natroxalate (sodium ethanedioate) by r²SCAN+rVV10 => unit-cell volume 181.1 Å³, number of formula units Z 2
PtAg3Sn4 intermetallic (P2/m, monoclinic) by DFT (LDA) => cell volume V 171.6 Å³, number of formula units Z 1, volume per atom 21.46 Å³
strontium vanadium oxide SrVO3 (R-3m, rhombohedral) by DFT-r2SCAN (remark: doubtful: the cells may be in different spin or electronic states, so their differences needn't come from the stated change) => unit cell volume (hexagonal axes) 168.3 Å³, number of formula units Z 3
Ni2Cu2Ga (C2/m) by DFT-r2SCAN => unit cell volume (Z = 2) 114.0 Å³
silver lead sulfide Ag2PbS3 (Cmc21, orthorhombic) by DFT-r2SCAN => unit-cell volume 611.8 Å³, number of formula units Z 4
lanthanum iridium silicide LaIr3Si2 (P6/mmm, hexagonal) by PET-MAD-S 1.6 (machine-learned potential) => cell volume V (6 atoms) 101.1 Å³
Hf3Ti3Ru4Ir2 intermetallic (P4/mmm, tetragonal) by DFT-r2SCAN => volume of the conventional unit cell 190.0 Å³, number of formula units Z 1
Hf3WO8 (Amm2) by DFT-PBE => unit-cell volume (24 atoms) 262.8 Å³
ordered GeSe0.5S0.5 (Pm, monoclinic) by rev-vdW-DF2 => unit cell volume 88.12 Å³, number of atoms in the cell 4, volume per atom 22.03 Å³
scandium gallium aluminum oxide Sc2GaAlO6 (R3, rhombohedral) by DFT-PBE => unit cell volume (hexagonal axes) 317.5 Å³, number of formula units Z 3, volume per atom 10.58 Å³
Ta3TiRh2 intermetallic (P4mm, tetragonal) by PET-OMat-S (machine-learned potential) => conventional cell volume 99.71 Å³, number of atoms in the cell 6
TiCuAl4 (P4/nmm) by PET-OMat-S (machine-learned potential) => volume of the unit cell (12 atoms) 218.6 Å³
Mn2GeS4 (Pnma) by r²SCAN+rVV10 => unit cell volume (Z = 4) 557.8 Å³, volume per atom 19.92 Å³
lanthanum lutetium boride LaLuB12 (Fm-3m, cubic) by DFT-PBEsol => cell volume V (Z = 4) 549.8 Å³
AlNi intermetallic (R-3m, rhombohedral) by DFT (LDA) => cell volume V (hexagonal axes) 70.34 Å³, number of atoms in the cell 6
lanthanum indium oxide La3InO6 (R-3, rhombohedral) by DFT-r2SCAN => volume of the conventional unit cell (hexagonal axes, 60 atoms) 1013 Å³
Ag3Cu intermetallic (P63/mmc, hexagonal) by WC => volume of the unit cell 123.6 Å³, number of atoms in the cell 8, volume per atom 15.45 Å³
CsCrBr3 (C2/c) by r²SCAN+U => cell volume 665.4 Å³, number of atoms in the cell 20, volume per atom 33.27 Å³
Ni3In (Pm-3m) by DFT-HSE06 => unit cell volume (4 atoms) 51.69 Å³
AlB3P2Sb2 (Cmm2) by LAK => volume of the unit cell (Z = 2) 280.5 Å³
NaAlP2S6 (C2, monoclinic) by rVV10 => volume of the conventional unit cell (Z = 2) 425.1 Å³
barium titanium manganese oxide Ba2TiMnO6 (P4/mmm, tetragonal) by DFT-PBE (remark: not the ground state) => volume of the unit cell (10 atoms) 125.5 Å³
Ba3Sn3Bi4 intermetallic (R-3m, rhombohedral) by DFT-r2SCAN => unit-cell volume (hexagonal axes) 1136 Å³, number of formula units Z 3
nickel monogermanide (P63/mmc, hexagonal) by DFT-PBEsol => unit-cell volume 54.43 Å³, number of formula units Z 2